## Li3AlGeO5 (space group No. 33)
DFT-r2SCAN results
energy of formation: -2.47 eV per atom

## Yb2GeS4 (space group No. 11)
DFT-r2SCAN results
energy of formation: -1.49 eV per atom

## Na3B5O8S (space group No. 14)
DFT-r2SCAN results
energy of formation: -2.35 eV per atom

## CoBe12 (space group No. 139)
DFT-r2SCAN results
energy of formation: -0.01 eV per atom

## Li2CaOS (space group No. 123)
r²SCAN+D4 results
energy of formation: -2.17 eV per atom

## Pt2AgGa (space group No. 123)
LAK results
energy of formation: -0.45 eV per atom

## Ag(O2)F (space group No. 4)
r²SCAN+rVV10 results
energy of formation: -0.54 eV per atom

## CsCo2S2 (space group No. 139)
DFT-r2SCAN results
energy of formation: -0.72 eV per atom

## MnAu8In2 (space group No. 71)
DFT-r2SCAN results
energy of formation: -0.18 eV per atom

## ordered Cd0.5Zn0.5S (space group No. 33)
HSE06+D3 results
energy of formation: -0.85 eV per atom

## Co2Pt5Pd3Si5 (space group No. 160)
DFT-PBEsol results
energy of formation: -0.21 eV per atom

## Ca3PdN (space group No. 221)
DFT-r2SCAN results
energy of formation: -0.75 eV per atom

## YRuSi (space group No. 129)
PET-OMAD-S (machine-learned potential) results
energy of formation: -0.86 eV per atom

## Mg2Rh3In (space group No. 65)
BEEF-vdW results
energy of formation: -0.52 eV per atom

## HfTi3Bi3 (space group No. 148)
DFT-r2SCAN results
energy of formation: -0.19 eV per atom

## PuRu3B2 (space group No. 191)
DFT-r2SCAN results
energy of formation: -0.47 eV per atom